DFT results

| compound | symmetry | system | theory | remark | result |
|---|---|---|---|---|---|
| Cr4Rh3Ir2 | #12 | - | DFT (r2SCAN) | - | cohesive energy (E_coh) 5.11 eV per atom; DOS at the Fermi level 0.84 per eV per atom; band-structure Sommerfeld coefficient γ_band 17.73 mJ/(mol K²); mass density 12.2 g/cc; ΔEf with SOC -0.169 eV per atom |
| Y4Rh3Ag | #123 | - | DFT (r2SCAN) | - | energy above the hull (EAH) 0.0 meV per atom; cohesive energy (E_coh) 5.20 eV per atom; DOS at the Fermi level 0.53 per eV per atom; band-structure Sommerfeld coefficient γ_band 10.08 mJ/(mol K²); mass density 7.66 g/cc |
| amorphous Si75La11Mg8K6 oxide | - | - | r2SCAN+rVV10 | a learned potential made the glass | S_vib at T = 300 K 1.96 k_B per atom; phonon zero-point energy 95.0 meV per atom |
| Ba4Au2N | #11 | - | DFT (r2SCAN) | - | energy above the hull (EAH) 63 meV per atom; cohesive energy (E_coh) 3.47 eV per atom; DOS at the Fermi level 0.60 per eV per atom; band-structure Sommerfeld coefficient γ_band 9.87 mJ/(mol K²); mass density 6.04 g/cc; ΔEf with SOC -0.631 eV per atom |
| La3Se2S | #139 | - | r2SCAN+rVV10 | - | energy above the hull (EAH) 12 meV per atom; cohesive energy (E_coh) 5.86 eV per atom; DOS at the Fermi level 0.61 per eV per atom; band-structure Sommerfeld coefficient γ_band 8.58 mJ/(mol K²); mass density 6.18 g/cc |
| PdAuSn | I4mm | (110) surface, 7.5 Å film | PBEsol+DMFT | - | Sommerfeld coefficient γ 2.574 mJ/(mol K²) |
| InGa2TiP4 | P-42m | on the lattice of InGa2AlP4 | PBEsol+DMFT | - | Sommerfeld coefficient γ 15.088 mJ/(mol K²) |
| BaPt2Cd4 | #136 | - | DFT (r2SCAN) | - | energy above the hull (EAH) 0.0 meV per atom; cohesive energy (E_coh) 3.07 eV per atom; DOS at the Fermi level 0.33 per eV per atom; band-structure Sommerfeld coefficient γ_band 5.46 mJ/(mol K²); mass density 10.22 g/cc; ΔEf with SOC -0.517 eV per atom |
| TiIrZn | #164 | - | DFT (r2SCAN) | - | energy above the hull (EAH) 0.0 meV per atom; cohesive energy (E_coh) 5.13 eV per atom; DOS at the Fermi level 0.23 per eV per atom; band-structure Sommerfeld coefficient γ_band 1.65 mJ/(mol K²); mass density 11.63 g/cc; ΔEf with SOC -0.699 eV per atom |
| Mn4IrPdNi2 | #65 | at 10 gigapascals | PBEsol+DMFT | - | Sommerfeld coefficient γ 86.40 mJ/(mol K²) |
| Ca2MgPd3 | #166 | - | DFT (r2SCAN) | - | energy above the hull (EAH) 0.0 meV per atom; cohesive energy (E_coh) 3.72 eV per atom; DOS at the Fermi level 0.32 per eV per atom; band-structure Sommerfeld coefficient γ_band 4.44 mJ/(mol K²); mass density 5.96 g/cc |
| Y6BiAs4 | #63 | - | r2SCAN+rVV10 | - | energy above the hull (EAH) 0.0 meV per atom; cohesive energy (E_coh) 5.26 eV per atom; DOS at the Fermi level 0.34 per eV per atom; band-structure Sommerfeld coefficient γ_band 8.8 mJ/(mol K²); mass density 5.95 g/cc; ΔEf with SOC -1.544 eV per atom |
| Ca2Rh3Pt | #166 | - | PBEsol+DMFT | - | Sommerfeld coefficient γ 12.354 mJ/(mol K²) |
| YMgAg | #189 | - | DFT (r2SCAN) | - | energy above the hull (EAH) 0.0 meV per atom; cohesive energy (E_coh) 3.19 eV per atom; DOS at the Fermi level 0.79 per eV per atom; band-structure Sommerfeld coefficient γ_band 5.55 mJ/(mol K²); mass density 5.21 g/cc |
| Li2Zn(CO3)2 | #148 | - | r2SCAN+rVV10, harmonic | - | upper-to-lower edge frequency ratio of the lowest phonon band gap (r2SCAN, 1 if no gap) 1.39; E_ZPE (r2SCAN) 102.8 meV per atom; phonon entropy at 298 K calculated with r2SCAN 170 J/(mol K) |
| PbHfO3 | Pbam | - | DFT (r2SCAN) | - | isochoric heat capacity CV at T = 50 K 31.0 J/(mol K); isochoric heat capacity CV at T = 100 K 59.0 J/(mol K); isochoric heat capacity CV at T = 200 K 90.0 J/(mol K); isochoric heat capacity CV at T = 298 K 104.5 J/(mol K); isochoric heat capacity CV at T = 600 K 118.5 J/(mol K); isochoric heat capacity CV at T = 1000 K 122.5 J/(mol K) |